## B3H8Rb (space group Cmcm)
r2SCAN shifted to the HSE06 gap results
refractive index at 589 nm (along a): 1.58
refractive index at 589 nm (along b): 1.63
refractive index at 589 nm (along c): 1.66

## K2Zn2MnS4 (space group C2/m)
r2SCAN shifted to the HSE06 gap results
refractive index at 589 nm (nearly perpendicular to the ab plane): 2.16
refractive index at 589 nm (along b): 2.23
refractive index at 589 nm (at 4° from a): 2.25

## BiIn2Te4 (bismuth indium telluride) (space group I4/m)
r2SCAN+rVV10 shifted to the HSE06 gap results
refractive index at 589 nm (across c): 4.16
refractive index at 589 nm (along c): 3.60

## C8H3BrS3 (space group P2_1/c)
r2SCAN+rVV10 shifted to the HSE06 gap results
refractive index at 589 nm (along b): 1.80
refractive index at 589 nm (nearly perpendicular to the bc plane): 2.16
refractive index at 589 nm (at 4° from c): 2.34

## Rb2CaMgSb2 (space group P-4m2)
r2SCAN+rVV10 shifted to the HSE06 gap results
refractive index at 589 nm (across c): 3.10
refractive index at 589 nm (along c): 3.04

## Bi3Br7Te (space group P3m1)
r2SCAN shifted to the HSE06 gap with spin–orbit coupling results
refractive index at 589 nm (across c): 3.54
refractive index at 589 nm (along c): 2.92

## Li3Ce2AgS6 (lithium cerium silver sulfide) (space group C2/m)
r2SCAN shifted to the HSE06 gap results
refractive index at 589 nm (at 51° from a): 2.65
refractive index at 589 nm (along b): 2.00
refractive index at 589 nm (at 36° from c): 2.75

## Na3Mn2TaSe6 (sodium manganese tantalum selenide) (space group C2/m)
r2SCAN shifted to the HSE06 gap results
refractive index at 589 nm (along a): 2.65
refractive index at 589 nm (along b): 2.76
refractive index at 589 nm (perpendicular to the ab plane): 2.96